Calculated properties

Calculations on MgCu4ZnAl2 in P4/mmm with DFT (r2SCAN) yield an average volume of magnesium atoms by Bader partitioning of 5.2 Å3, an average volume of copper atoms by Bader partitioning of 17.2 Å3, an average volume of zinc atoms by Bader partitioning of 12.4 Å3 and an average volume of aluminum atoms by Bader partitioning of 9.8 Å3. With RPA+ on r2SCAN's orbitals, we obtain for vacancy-mediated O self-diffusion in rock-salt strontium oxide (q = +2) (remark: not checked against measurements) a hopping barrier ΔEm for the shortest site-to-site jump (3.65 Å) of 1.70 eV. With DFT (r2SCAN), we obtain for RhTaTi in Cmcm an abs. cross section per particle volume (small sphere in water, 400–700 nm) of 11 μm²/μm³ and an abs. cross section per particle volume (small sphere in water, 700–1350 nm) of 3.8 μm²/μm³. Calculations on La3Cu4Ge4 in Immm with DFT (r2SCAN) yield a Ge 4s electron count per atom (filled states) of 1.4, an occupied Ge 4s band centre relative to EF of -8.33 eV, a Ge 4p electron count per atom (filled states) of 3.2 and an occupied Ge 4p band centre relative to EF of -2.32 eV. With DFT (r2SCAN), we obtain for dhcp copper an enthalpy of formation of 0.0 eV atom⁻¹. Calculations on laihunite (Fe3Si2O8) with r2SCAN+U yield a shear modulus of 68 GPa and an elastic modulus of 175 GPa. Calculations on Ti3VSe6 in R-3 with DFT (r2SCAN) yield a saturation magnetic polarisation Js of 0.058 T and a spin polarization ratio at the Fermi level of -82 %. With r2SCAN+rVV10, we obtain for P63/mmc Ti2AlN(0001) on Pnma SrNbO3(010), fit 3 an interfacial work of separation of 2.86 J m⁻², a shortest nearest-neighbor distance across the interface of 1.97 Å and a contact potential difference Φ(Ti2AlN) − Φ(SrNbO3) of 2.79 eV. Calculations on Zn3NaCsO4 in Cm with DFT (r2SCAN) yield a B0 of 89 GPa. Calculations on wolframite-type gallium tantalate in P2/c (+2% biaxial strain in the (001) plane) with HSE06+BSE yield a binding energy E_bind of the lowest momentum-direct exciton of 0.506 eV and a real part of the complex refractive index at 589 nm with excitonic effects of 2.265. With DFT (PBEsol), we obtain for 15R-silicon carbide (+1.6% uniaxial strain along [11-20]) (remark: without LO-TO splitting) a top zone-centre optical mode of 917 cm-1. When unstrained SiC (15R, R3m) is measured, the highest zone-centre phonon is 965 cm⁻¹ (Raman). With DFT (PBEsol), we obtain for SnPt2Ti2Si in R3m an enthalpy of formation of -0.9 eV atom⁻¹.